{"formula": "ordered spinel Li2NiMn3O8", "xc": "r2SCAN+U", "average volume per atom [A^3/atom]": 9.7}
{"formula": "titanium(II) sulfide", "sg": "P-6m2, hexagonal", "case": "+2.25% shear strain between [1-100] and [0001]", "xc": "LDA", "lowest zone-center optical phonon frequency (negative if imaginary) [cm-1]": 344.5}
{"formula": "ZrNbSi2Bi2", "sg": "P4mm, tetragonal", "xc": "GGA-PBEsol", "density of states N(E) averaged over approximately EF ± 0.2 eV [states/eV per atom]": 0.300, "Voigt–Reuss–Hill shear modulus [GPa]": 82.14, "Hill Young's modulus EH [GPa]": 199.0, "c11 [GPa]": 196.0, "c12 [GPa]": 81.30, "c13 [GPa]": 74.64}
{"formula": "C7H15NO4", "sg": "P21", "xc": "r2SCAN+rVV10", "mean C Bader volume [Å3]": 7.4, "mean H Bader volume [Å3]": 4.8, "mean O Bader volume [Å3]": 16.8, "mean N Bader volume [Å3]": 7.2}